First-principles data

HSE06 hybrid DFT gives SnCrMg30O32 (P4/mmm) a computed fundamental gap including spin–orbit effects of 2.72 eV.